Simulation summary

- hexagonal IrMnGe [#189]: r2SCAN electrons per atom (filled shells, Ge 4p) 3.2, band centre from the Fermi level (filled shells, Ge 4p) -4.50 eV